Calculated properties

At the r2SCAN with spin-orbit coupling, self-consistent level, Fe7OsPt8 in I4/mmm shows a magnetic anisotropy energy density K calculated self-consistently with r²SCAN of 11.94 MJ/m³ and a self-consistent r2SCAN magnetic anisotropy energy per magnetic atom of 2.388 meV.